{"formula": "LaRhIrAl5", "sg": "Imm2", "xc": "r2SCAN", "average volume of lanthanum atoms by Bader partitioning [Å3]": 22.7, "average volume of rhodium atoms by Bader partitioning [Å3]": 34.9, "average volume of iridium atoms by Bader partitioning [Å3]": 38.2, "average volume of aluminum atoms by Bader partitioning [Å3]": 10.3}